Computed values

r²SCAN+rVV10 gives Rb2TaBr4Cl2 (C2/m) a principal EFG component Vzz at the Rb site of -1.16 ×10²¹ V/m², an electric field gradient asymmetry η at the rubidium nucleus of 0.27, a Rb NQCC (absolute value) of 3.76 MHz, a highest ν_NQR(Rb) of 1.90 MHz, a principal EFG component Vzz at the Ta site of 6.81 ×10²¹ V/m² and an electric field gradient asymmetry η at the tantalum nucleus of 0.13.